crystal; space group; system; theory; change in total magnetization [Bohr magnetons]
MnSiO₃; #14; neutral oxygen monovacancy (VO), 4e site (0.38, 0.01, 0.22), under O-rich conditions; r2SCAN+U; 0.0
TeSe; #1; neutral selenium monovacancy (VSe), Wyckoff position 1a at (0.5, 0.23, 0.68), Se-rich limit; r2SCAN+rVV10; 0.0
LiPbP₃O₉; #2; neutral lead monovacancy (VPb), μ_Pb at the Pb-rich limit; r2SCAN; 0.0